Simulation summary

## AsCu₃Te₄ (Pmn2₁)
PET-OMat-S (machine-learned potential) results
cell volume (Z = 2): 435.0 Å³

## AuZr₂ (I4/mmm)
RPBE results
unit cell volume: 130.6 Å³
number of formula units Z: 2

## AlCr₄MnS₈ (F4̄3m)
r2SCAN meta-GGA results
volume of the unit cell: 1015 Å³
number of atoms in the cell: 56

## BaMgSe₃Zn (Cmcm)
r2SCAN meta-GGA results
unit-cell volume (24 atoms): 606.3 Å³

## HfInIrRh (I4̄m2)
MACE-MPA-0 (machine-learned potential) results
volume of the unit cell: 135.8 Å³
number of atoms in the cell: 8
volume per atom: 16.98 Å³

## Mo₆NbW₅ (Immm)
DFT (PBEsol) results
unit cell volume (Z = 2): 375.0 Å³
volume per atom: 15.63 Å³

## La4SnAsTe2 (P2/m)
HSE06 hybrid DFT results
unit cell volume: 266.4 Å³
number of atoms in the cell: 8

## Ba₂CaGa₂P₄ (C2/m)
r²SCAN+rVV10 results
volume of the conventional unit cell: 445.0 Å³
number of atoms in the cell: 18
volume per atom: 24.72 Å³